DFT results

At the HSE06 level, Sr2PbSe3 (P-3m1) shows a calculated minimum direct energy gap of 2.389 eV.
According to r2SCAN+D4, Sr2SeI2 (P-3m1) (keeping the Sr2TeI2 lattice) has a calculated minimum direct energy gap of 3.778 eV.
According to vdW-DF3-opt2, CsKH2S2 (Pm) has a calculated minimum direct energy gap of 2.805 eV.
At the LDA level, KInO2 (R-3m) shows a calculated minimum direct energy gap of 2.281 eV.
At the HSE06 level, SrGeTeO6 (P312) shows a calculated minimum direct energy gap of 5.287 eV.
At the LDA level, ZrPt2S4Se2 (P3m1) shows a calculated minimum direct energy gap of 0.876 eV.
At the PBE0 level, Ag3P11 (Cm) (biaxially strained by -1.5% in the (001) plane) shows a calculated minimum direct energy gap of 2.586 eV.
According to r2SCAN0, BSi2As (I-42d) (under 1.5 GPa) has a calculated minimum direct energy gap of 1.374 eV.
According to HSE06, CuInPbTe3Se (P1) (keeping the CuInSnTe3Se lattice) (remark: doubtful) has a calculated minimum direct energy gap of 0.387 eV.